* MnWB4 (Immm): HSE (remark: doubtful) cell volume (Z = 2) 104.6 Å³
* monoclinic La2Fe5Ni12 (C2/m): r²SCAN cell volume (Z = 2) 502.7 Å³, volume per atom 13.23 Å³
* monoclinic HfZrTiNi2Pd2As4 (Pm): r²SCAN cell volume (11 atoms) 182.5 Å³
* monoclinic Cr2FeSi2P10 (P21/c): GGA-PBE cell volume 468.0 Å³, number of formula units Z 2
* tetragonal Ti2Ir (I4/mmm): MACE-MPA-0 (machine-learned potential) cell volume (Z = 2) 91.83 Å³, volume per atom 15.30 Å³
* tetragonal YCuOSe (P4/nmm): r²SCAN cell volume (8 atoms) 131.0 Å³
* trigonal Pb2HgS3 (P3m1): MACE-MPA-0 (machine-learned potential) cell volume (Z = 2) 395.9 Å³, volume per atom 32.99 Å³
* triclinic thallium antimony sulfide: r²SCAN cell volume 447.4 Å³, number of atoms in the cell 16
* L12 MgPt3: revTPSS cell volume (4 atoms) 59.80 Å³
* Pd2PtAu7Ag (Cm): PET-OMat-S (machine-learned potential) cell volume 376.9 Å³, number of atoms in the cell 22
* SrSmInSeS3 (Pnma): r2SCAN+rVV10 cell volume 670.6 Å³, number of formula units Z 4
* cubic Ba2ZrPtO6 (Fm-3m): GGA-PBEsol cell volume (40 atoms) 543.5 Å³, volume per atom 13.59 Å³